Task: estimate the hybrid DFT (HSE06) result for NpCu$_{4}$Al$_{8}$ in I4/mmm (remark: other calculations of this phase find no net moment).
Answer: magnetic moment 4.23 μB/formula unit

Task: estimate the hybrid DFT (HSE06) result for Pt$_{4}$NiAl$_{2}$Co$_{3}$ in Amm2 (remark: another spin order may be lower).
Answer: total magnetic moment 7.37 μB per formula unit

Task: estimate the r2SCAN+U result for Pt2TiO4 in I41/amd.
Answer: net magnetisation per formula unit 0.00 μB

Q: What does r2SCAN+rVV10 give for AgHg2GaSe4 in I-42m?
A: The net magnetic moment is 0.00 μB per formula unit.

Task: estimate the r2SCAN+rVV10 result for LaPd2Sb2 in P4/nmm.
Answer: net moment per formula unit 0.00 μB

Task: estimate the DFT (r2SCAN) result for MoCrCoIr in Pmmm.
Answer: net magnetisation per formula unit 0.62 μB

Task: estimate the DFT (LDA) result for HfVO$_{4}$ in Pmc2$_{1}$ (remark: another spin order may be lower).
Answer: magnetic moment per formula unit 0.83 μB

Q: What does r2SCAN+rVV10 give for AuSbF$_{2}$ in C2?
A: The net moment is 0.00 μB/formula unit.